Simulation summary

compound, symmetry, system, theory, remark, result
orthorhombic Ag₅BiSe₄, Immm, mobile holes (h⁺), r2SCAN+SOC, "The undoped crystal's own electrons and holes change the coefficient by 10 μV/K or more up to 10¹⁹ per cm³ at 300 K, up to 10²⁰ at 600 K and up to 10²⁰ at 900 K, and the second set's often at heavier doping and lower temperature too. Those values, of which some even have their sign reversed, hang on the gap, and on giving electrons and holes the same relaxation time. r2SCAN usually makes a gap too narrow. HSE06 gives these bands a gap of 0.43 eV", highest power factor over relaxation time (300 K) 16 ×10¹⁰ W/(m K² s); highest power factor over relaxation time (600 K) 34 ×10¹⁰ W/(m K² s); highest power factor over relaxation time (900 K) 38 ×10¹⁰ W/(m K² s)
Sr2TaO3N, Cmcm, holes, r2SCAN+SOC, -, highest power factor over relaxation time (300 K) 10 ×10¹⁰ W/(m K² s); highest power factor over relaxation time (600 K) 19 ×10¹⁰ W/(m K² s); highest power factor over relaxation time (900 K) 26 ×10¹⁰ W/(m K² s)
hexagonal antiperovskite Ba3SbN, P63/mmc, electrons, HSE06+SOC, -, highest power factor over relaxation time (300 K) 6.6 ×10¹⁰ W/(m K² s); highest power factor over relaxation time (600 K) 25 ×10¹⁰ W/(m K² s); highest power factor over relaxation time (900 K) 47 ×10¹⁰ W/(m K² s)
La2WN4, Fddd, electrons, r2SCAN+SOC, -, highest power factor over relaxation time (300 K) 3.1 ×10¹⁰ W/(m K² s); highest power factor over relaxation time (600 K) 8.4 ×10¹⁰ W/(m K² s); highest power factor over relaxation time (900 K) 15 ×10¹⁰ W/(m K² s)
monoclinic InSeS, P2₁/c, electron transport, r2SCAN+SOC, -, highest power factor over relaxation time (300 K) 7.8 ×10¹⁰ W/(m K² s); highest power factor over relaxation time (600 K) 18 ×10¹⁰ W/(m K² s); highest power factor over relaxation time (900 K) 24 ×10¹⁰ W/(m K² s)
Zn2In2S5, R3m, electrons, r2SCAN+SOC, "The undoped crystal's own electrons and holes change the coefficient by 10 μV/K or more up to 10¹⁸ per cm³ at 600 K and up to 10¹⁹ at 900 K, and the second set's often at heavier doping and lower temperature too. Those values hang on the gap, and on giving electrons and holes the same relaxation time. r2SCAN usually makes a gap too narrow. HSE06 gives these bands a gap of 0.85 eV", "highest power factor over relaxation time (with a coefficient of at least 100 microvolt per K, 900 K) 6.8 ×10¹⁰ W/(m K² s)"
AlPS4, P-42c, holes, HSE06+SOC, -, highest power factor over relaxation time (300 K) 7.1 ×10¹⁰ W/(m K² s); highest power factor over relaxation time (600 K) 14 ×10¹⁰ W/(m K² s); highest power factor over relaxation time (900 K) 17 ×10¹⁰ W/(m K² s)
La2Zr2O5S2, I4/mmm, holes, HSE06+SOC, -, "highest power factor over relaxation time (with a coefficient of at least 100 microvolt per K, 300 K) 5.5 ×10¹⁰ W/(m K² s)"
orthorhombic Ge(PO₄)F, Pnma, mobile holes (h⁺), r2SCAN+SOC, -, highest power factor over relaxation time (300 K) 17 ×10¹⁰ W/(m K² s); highest power factor over relaxation time (600 K) 25 ×10¹⁰ W/(m K² s); highest power factor over relaxation time (900 K) 26 ×10¹⁰ W/(m K² s)
orthorhombic BaGeN₂, Cmce, electron transport, HSE06+SOC, -, highest power factor over relaxation time (300 K) 5.0 ×10¹⁰ W/(m K² s); highest power factor over relaxation time (600 K) 15 ×10¹⁰ W/(m K² s); highest power factor over relaxation time (900 K) 25 ×10¹⁰ W/(m K² s)
cubic silver hexafluoroantimonate(V), Ia-3, mobile holes (h⁺), HSE06+SOC, "The holes are so heavy that they may hop rather than move in bands, which the calculation assumes", highest power factor over relaxation time (300 K) 6.5 ×10¹⁰ W/(m K² s); highest power factor over relaxation time (600 K) 5.9 ×10¹⁰ W/(m K² s); highest power factor over relaxation time (900 K) 5.0 ×10¹⁰ W/(m K² s)
TmAuGe, P63mc, electrons, r2SCAN+SOC, "The undoped crystal's own electrons and holes change the coefficient by 10 μV/K or more up to 10²¹ per cm³ at 300 K, up to 10²¹ at 600 K and up to 10²¹ at 900 K, and the second set's often at heavier doping and lower temperature too. Those values hang on the overlap, and on giving electrons and holes the same relaxation time. r2SCAN can close a real gap", highest power factor over relaxation time (300 K) 25 ×10¹⁰ W/(m K² s); highest power factor over relaxation time (600 K) 47 ×10¹⁰ W/(m K² s); highest power factor over relaxation time (900 K) 50 ×10¹⁰ W/(m K² s)
triclinic ordered InTe₀.₅S₂.₅, P1, electron transport, r2SCAN+SOC, -, highest power factor over relaxation time (300 K) 10 ×10¹⁰ W/(m K² s); highest power factor over relaxation time (600 K) 21 ×10¹⁰ W/(m K² s); highest power factor over relaxation time (900 K) 28 ×10¹⁰ W/(m K² s)
trigonal SrAgAlF₆, P-31c, electron transport, HSE06+SOC, -, highest power factor over relaxation time (300 K) 3.1 ×10¹⁰ W/(m K² s); highest power factor over relaxation time (900 K) 17 ×10¹⁰ W/(m K² s)
RuPSe, P21/c, holes, HSE06+SOC, -, "highest power factor over relaxation time (with a coefficient of at least 100 microvolt per K, 600 K) 13 ×10¹⁰ W/(m K² s)"
Li2BaMg2Si2, R-3m, electrons, r2SCAN+SOC, "The undoped crystal's own electrons and holes change the coefficient by 10 μV/K or more up to 10²⁰ per cm³ at 300 K, up to 10²⁰ at 600 K and up to 10²⁰ at 900 K, and the second set's often at heavier doping and lower temperature too. Those values hang on the overlap, and on giving electrons and holes the same relaxation time. r2SCAN can close a real gap. HSE06 gives these bands no gap", highest power factor over relaxation time (300 K) 7.2 ×10¹⁰ W/(m K² s); highest power factor over relaxation time (600 K) 20 ×10¹⁰ W/(m K² s); highest power factor over relaxation time (900 K) 36 ×10¹⁰ W/(m K² s)
NH4AgMoS4, I-4, holes, r2SCAN+SOC, "The undoped crystal's own electrons and holes change the coefficient by 10 μV/K or more up to 10¹⁸ per cm³ at 900 K, and the second set's often at heavier doping and lower temperature too. Those values hang on the gap, and on giving electrons and holes the same relaxation time. r2SCAN usually makes a gap too narrow. HSE06 gives these bands a gap of 2.02 eV", highest power factor over relaxation time (300 K) 24 ×10¹⁰ W/(m K² s); highest power factor over relaxation time (600 K) 39 ×10¹⁰ W/(m K² s); highest power factor over relaxation time (900 K) 53 ×10¹⁰ W/(m K² s)
cubic BaSrHfSnO₆, F-43m, electron transport, HSE06+SOC, -, highest power factor over relaxation time (300 K) 2.5 ×10¹⁰ W/(m K² s); highest power factor over relaxation time (600 K) 10 ×10¹⁰ W/(m K² s); highest power factor over relaxation time (900 K) 25 ×10¹⁰ W/(m K² s)
sulvanite-type Cu3TaSe4, P-43m, holes, r2SCAN+SOC, -, highest power factor over relaxation time (300 K) 13 ×10¹⁰ W/(m K² s); highest power factor over relaxation time (600 K) 36 ×10¹⁰ W/(m K² s); highest power factor over relaxation time (900 K) 55 ×10¹⁰ W/(m K² s)
monoclinic strontium selenite, P2₁/m, electron transport, HSE06+SOC, -, highest power factor over relaxation time (300 K) 11 ×10¹⁰ W/(m K² s); highest power factor over relaxation time (600 K) 25 ×10¹⁰ W/(m K² s); highest power factor over relaxation time (900 K) 35 ×10¹⁰ W/(m K² s)
orthorhombic YAsS, Pnma, mobile holes (h⁺), HSE06+SOC, -, "highest power factor over relaxation time (with a coefficient of at least 100 microvolt per K, 300 K) 7.0 ×10¹⁰ W/(m K² s)"
rhombohedral AuSiP, R3m, electron transport, HSE06+SOC, -, highest power factor over relaxation time (300 K) 9.6 ×10¹⁰ W/(m K² s); highest power factor over relaxation time (600 K) 30 ×10¹⁰ W/(m K² s); highest power factor over relaxation time (900 K) 55 ×10¹⁰ W/(m K² s)
orthorhombic CdSnAsP, I2₁2₁2₁, mobile holes (h⁺), r2SCAN+SOC, "The undoped crystal's own electrons and holes change the coefficient by 10 μV/K or more up to 10¹⁸ per cm³ at 600 K and up to 10¹⁹ at 900 K, and the second set's often at heavier doping and lower temperature too. Those values, of which some even have their sign reversed, hang on the gap, and on giving electrons and holes the same relaxation time. r2SCAN usually makes a gap too narrow. HSE06 gives these bands a gap of 0.75 eV", highest power factor over relaxation time (300 K) 10 ×10¹⁰ W/(m K² s); highest power factor over relaxation time (600 K) 34 ×10¹⁰ W/(m K² s); highest power factor over relaxation time (900 K) 62 ×10¹⁰ W/(m K² s)
cubic NiP2, Pa-3, holes, HSE06+SOC, -, "highest power factor over relaxation time (with a coefficient of at least 100 microvolt per K, 300 K) 22 ×10¹⁰ W/(m K² s); highest power factor over relaxation time (with a coefficient of at least 100 microvolt per K, 600 K) 85 ×10¹⁰ W/(m K² s)"
CuGaTeS, Cc, holes, r2SCAN+SOC, "The undoped crystal's own electrons and holes change the coefficient by 10 μV/K or more up to 10¹⁸ per cm³ at 900 K, and the second set's often at heavier doping and lower temperature too. Those values hang on the gap, and on giving electrons and holes the same relaxation time. r2SCAN usually makes a gap too narrow. HSE06 gives these bands a gap of 1.55 eV", highest power factor over relaxation time (300 K) 9.9 ×10¹⁰ W/(m K² s); highest power factor over relaxation time (600 K) 34 ×10¹⁰ W/(m K² s); highest power factor over relaxation time (900 K) 56 ×10¹⁰ W/(m K² s)
tetragonal CaAu₂F₁₂, P-4m2, electron transport, HSE06+SOC, -, highest power factor over relaxation time (300 K) 7.3 ×10¹⁰ W/(m K² s); highest power factor over relaxation time (600 K) 16 ×10¹⁰ W/(m K² s); highest power factor over relaxation time (900 K) 19 ×10¹⁰ W/(m K² s)
RbLiBr2, Cmcm, electrons, HSE06+SOC, -, highest power factor over relaxation time (300 K) 2.5 ×10¹⁰ W/(m K² s); highest power factor over relaxation time (600 K) 7.0 ×10¹⁰ W/(m K² s); highest power factor over relaxation time (900 K) 13 ×10¹⁰ W/(m K² s)
tetragonal Hf₂Pt₂InSb, I-42d, electron transport, HSE06+SOC, -, highest power factor over relaxation time (300 K) 13 ×10¹⁰ W/(m K² s); highest power factor over relaxation time (600 K) 32 ×10¹⁰ W/(m K² s); highest power factor over relaxation time (900 K) 51 ×10¹⁰ W/(m K² s)
triclinic ordered CuIn₀.₅Al₀.₅SeS, P1, electron transport, r2SCAN+SOC, "The undoped crystal's own electrons and holes change the coefficient by 10 μV/K or more up to 10¹⁸ per cm³ at 900 K, and the second set's often at heavier doping and lower temperature too. Those values hang on the gap, and on giving electrons and holes the same relaxation time. r2SCAN usually makes a gap too narrow. HSE06 gives these bands a gap of 1.71 eV", "highest power factor over relaxation time (with a coefficient of at least 100 microvolt per K, 900 K) 7.6 ×10¹⁰ W/(m K² s)"
monoclinic gold(III) phosphate, C2/c, mobile holes (h⁺), r2SCAN+SOC, -, highest power factor over relaxation time (300 K) 25 ×10¹⁰ W/(m K² s); highest power factor over relaxation time (600 K) 28 ×10¹⁰ W/(m K² s); highest power factor over relaxation time (900 K) 27 ×10¹⁰ W/(m K² s)
rhombohedral Sr₄MgRe₂O₁₂, R-3m, mobile holes (h⁺), HSE06+SOC, -, highest power factor over relaxation time (300 K) 25 ×10¹⁰ W/(m K² s); highest power factor over relaxation time (600 K) 37 ×10¹⁰ W/(m K² s); highest power factor over relaxation time (900 K) 41 ×10¹⁰ W/(m K² s)
orthorhombic Na₃AlAs₂, Ibam, electron transport, HSE06+SOC, -, "highest power factor over relaxation time (with a coefficient of at least 100 microvolt per K, 300 K) 1.6 ×10¹⁰ W/(m K² s); highest power factor over relaxation time (with a coefficient of at least 100 microvolt per K, 600 K) 16 ×10¹⁰ W/(m K² s); highest power factor over relaxation time (with a coefficient of at least 100 microvolt per K, 900 K) 35 ×10¹⁰ W/(m K² s)"